DFT results

formula	symmetry	method	result
Pd(OH)2	C2	r2SCAN	cell volume V (Z = 4) 180.2 Å³
hexagonal Si$_{2}$Ge	P6$_{3}$/mmc, #194	PBEsol	cell volume V (6 atoms) 95.17 Å³
SrRh2O4	I41	r2SCAN	cell volume V (28 atoms) 367.1 Å³; volume per atom 13.11 Å³
tetragonal Ti$_{3}$V$_{2}$O$_{8}$	P4$_{2}$/nnm, #134	r2SCAN+U	cell volume V (Z = 2) 282.4 Å³
monoclinic SrCu$_{4}$F$_{12}$	C2/m, #12	r2SCAN+U	cell volume V (34 atoms) 446.4 Å³
orthorhombic Ba$_{3}$SnO$_{4}$	Amm2, #38	HSE06	cell volume V (16 atoms) 322.4 Å³
monoclinic CaNiScO$_{4}$	Pc, #7	r2SCAN+U	cell volume V (Z = 4) 318.6 Å³
tetragonal ZrPd$_{8}$	I4/mmm, #139	r2SCAN	cell volume V (Z = 2) 277.7 Å³
brucite (MgH$_{2}$O$_{2}$)	-	LDA	cell volume V 36.95 Å³; number of formula units Z 1
trigonal Li$_{2}$EuSiO$_{4}$	P3$_{1}$21, #152	r2SCAN	cell volume V (24 atoms) 269.3 Å³
monoclinic BSF	P2$_{1}$/m, #11	PET-MAD-S 1.6+D3(BJ) (machine-learned potential)	cell volume V (Z = 2) 90.61 Å³
cubic Lu$_{4}$NO$_{3}$	Pm-3m, #221	HSE06	cell volume V 103.6 Å³; number of atoms in the cell 8